We ran HSE06 hybrid DFT on Y incorporated on the Al sublattice complexed with Y incorporated on the Al sublattice in AlN and found that its binding energy (positive = bound) for Fermi energy at the valence band edge is -0.19 eV, its binding energy (positive = bound) for Fermi energy at mid-gap is -0.14 eV, its binding energy (positive = bound) for Fermi energy at the conduction band edge is -0.01 eV and its binding energy (positive = bound) for neutral pair from neutral constituents is -0.14 eV.